Simulation summary

S2 Se1 Zr1 (space group #11), carriers: electrons; derived from a calculation of masses (PBEsol's bands fitted to HSE06's, without spin-orbit coupling); limited density-of-states mass of the electrons in HSE06: 0.64 mₑ